DFT results

Task: estimate the r2SCAN+rVV10 result for C18H32MnN2O8P2 in P-1.
Answer: elastic stiffness constant C11 27.4 GPa, elastic stiffness constant C12 13.5 GPa, elastic stiffness constant C13 21.2 GPa, elastic stiffness constant C22 30.8 GPa, elastic stiffness constant C23 9.7 GPa and elastic stiffness constant C33 48.8 GPa

Task: estimate the HSE result for a (010)-oriented surface of Rb2Au2SeTe in Amm2 (t_film = 7.0 Å) (remark: doubtful: the cells may differ in a second way, such as a distortion that only some of them made, so their differences needn't come from the stated change).
Answer: surface ionization energy 5.0 eV

Task: estimate the r²SCAN result for BaPd3Si2 in P6/mmm.
Answer: EFG Vzz (Ba) 26.4 ×10²¹ V/m², EFG asymmetry parameter η at the Ba site 0.00, Ba NQCC (absolute value) 151 MHz, maximum barium nuclear quadrupole resonance (NQR) frequency 75.3 MHz, EFG Vzz (Pd) 2.38 ×10²¹ V/m² and EFG asymmetry parameter η at the Pd site 0.52

Q: What does HSE12 give for NaLi2Sb in Fm-3m?
A: The atomic volume is 20 Å3/atom.

Q: What does r2SCAN+rVV10 give for (La2O3)0.358(Al2O3)0.308(HfO2)0.333 glass (remark: a learned potential made the glass)?
A: The harmonic vibrational heat capacity per unit mass at 100 K is 0.164 J/g·K, the harmonic vibrational heat capacity per unit mass at 150 K is 0.240 J/g·K, the harmonic vibrational heat capacity per unit mass at 200 K is 0.298 J/g·K, the harmonic vibrational heat capacity per unit mass at 250 K is 0.342 J/g·K, the harmonic vibrational heat capacity per unit mass at 300 K is 0.374 J/g·K and the harmonic vibrational heat capacity per unit mass at 400 K is 0.416 J/g·K.

Task: estimate the r²SCAN result for Ca4GeSi in R-3m.
Answer: frequency of the strongest Raman-active phonon 194 cm-1, strongest Raman peak area as % of total spectral area 55, scattering efficiency per unit path length and solid angle of the strongest Raman peak 770 ×10⁻⁹ per cm per sr, summed Raman efficiency ΣS_i (all peaks) 1400 ×10⁻⁹ per cm per sr and average electronic contribution to the dielectric constant 9.75

Q: What does r2SCAN+rVV10 give for In2SiSeS2 in P-1?
A: The energy above the convex hull is 107 meV/atom, the atomisation energy per atom is 3.70 eV per atom and the theoretical density is 4.30 g/cm^3.

Q: What does GGA-PBEsol give for Ti4GaSn in P-6m2 (+1% (0001) biaxial strain)?
A: The calculated band gap is 0.0 eV.

Task: estimate the r2SCAN+rVV10 shifted to the HSE06 gap result for C17H15IO2S in P-1.
Answer: photon energy at which the direct absorption coefficient reaches 1 μm⁻¹ 3.60 eV, calculated optical absorption onset relative to Eg 0.10 eV, photon energy at which the direct absorption coefficient reaches 10 μm⁻¹ 3.60 eV, direct absorption coefficient at 589 nm 0.00 per μm and ideal solar cell efficiency η (thickness L = 0.5 μm, direct absorption) 0.9 %

Q: What does r²SCAN give for ScNiGa2 in Cmcm?
A: The λe-ph is 0.28, the partial λ of the lowest three phonon branches relative to λ_tot is 24 %, the critical temperature for superconductivity is 0.00 K, the superconducting critical temperature Tc (anisotropic calculation) is 0.00 K, the phonon-enhanced Sommerfeld coefficient is 4.6 mJ/(K² mol of formula units) and the total DOS at the Fermi level (both spins) is 0.38 per eV per atom.

Task: estimate the r2SCAN+rVV10 result for BaPtCl6 (barium chloroplatinate) in R-3m.
Answer: electron DOS effective mass 3.2 mₑ, CB effective density of states at 300 K 1.4e+20 per cm³, energy difference between the first and second conduction bands 0.00 eV, mh 2.7 mₑ, DOS effective mass m*_DOS (holes) 9.0 mₑ and effective density of states at the valence band edge at 300 K 6.8e+20 per cm³

Q: What does r²SCAN give for Si0.78Y0.22O1.09N0.54 glass (remark: a learned potential made the glass)?
A: The zero-frequency dielectric constant is 9.204.

Task: estimate the r²SCAN result for TaNb6In in Pm-3.
Answer: electron occupation of the 5d subshell per tantalum atom 3.8, mean energy of the filled tantalum 5d states measured from the Fermi level -1.77 eV, electron occupation of the 4d subshell per niobium atom 4.2, mean energy of the filled niobium 4d states measured from the Fermi level -1.70 eV, electron occupation of the 5s subshell per indium atom 1.0 and mean energy of the filled indium 5s states measured from the Fermi level -6.45 eV

Q: What does r²SCAN give for FeNiRh4Al2 in P4/mmm?
A: The EFG Vzz (Rh) is -1.43 ×10²¹ V/m² and the EFG asymmetry parameter η at the Rh site is 0.21.

Task: estimate the r²SCAN result for Hf5Pd9P7 in Amm2.
Answer: mean Hf Bader volume 12.9 Å³, mean Pd Bader volume 16.3 Å³ and mean P Bader volume 16.5 Å³

Q: What does r²SCAN give for ScPtP in F-43m?
A: The atomic volume is 18 Å3/atom.